## Fe3(BO3)2 (Pnnm), at 600 K
r2SCAN+U results
lattice thermal conductivity: 2.6 W/mK
lattice contribution to thermal conductivity in the isotopically pure limit: 2.7 W/mK
phonon thermal conductivity κph in grains of size 100 nm: 2.3 W/mK
phonon thermal diffusivity: 0.73 mm²/s
heat capacity at constant volume (Cv): 3.61 MJ/(m³ K)
heat-capacity-weighted phonon–phonon linewidth in per cent of frequency: 5.9